Simulation summary

Within LDA, HfFe4Zr in F-43m (+1% uniaxial strain along [001]) (remark: doubtful) is found to have a volume of 13.0 Å³/atom. Within r²SCAN, GaAgBr4 in C2, no. 5 is found to have a volume of 33.3 Å³/atom.